Mg6S4SeTe (P3m1) by MACE-MPA-0 (machine-learned potential) → unit cell volume (12 atoms) 307.8 Å³
Ag2CdSe4 (I41/a) by optB88-vdW → volume of the unit cell (Z = 4) 668.3 Å³, volume per atom 23.87 Å³
CdPb3Te4 (R-3m) by MACE-MPA-0 (machine-learned potential) → volume of the conventional unit cell (hexagonal axes) 806.2 Å³, number of formula units Z 3
MoNaO2 (P6_3/mmc) by r²SCAN+U → cell volume V (Z = 2) 94.56 Å³
AsFeTe (P2_1/c) by GGA-PBEsol → unit cell volume (Z = 4) 208.5 Å³
Cu2SeSnTe3Zn (Cm) by r2SCAN meta-GGA → volume of the unit cell (Z = 2) 435.3 Å³
C6S4I4 (P-1) by r²SCAN+rVV10 → unit cell volume 671.2 Å³, number of formula units Z 2
Ga2InN3 (P3m1) by GGA-PBEsol → cell volume V (Z = 1) 76.23 Å³
Al3As2Bi (I-4m2) by GGA-PBEsol → volume of the unit cell (Z = 2) 306.9 Å³
Ba3Pd2Sn7 (Cmmm) by r2SCAN meta-GGA → volume of the unit cell (24 atoms) 694.1 Å³
Br6GaTi (R-3) by SevenNet-l3i5 (machine-learned potential) → unit-cell volume (hexagonal axes, Z = 3) 680.6 Å³
half-Heusler GePtTi by PET-OMat-S (machine-learned potential) → volume of the conventional unit cell 214.8 Å³, number of formula units Z 4, volume per atom 17.90 Å³